Simulation summary

- Mg2HgZnTe4 (I-42m): r2SCAN+rVV10 unit cell volume 516.5 Å³, number of formula units Z 2, volume per atom 32.28 Å³
- orthorhombic Cs1 K1 S2 (Imm2): AM05 cell volume V 300.3 Å³, number of formula units Z 2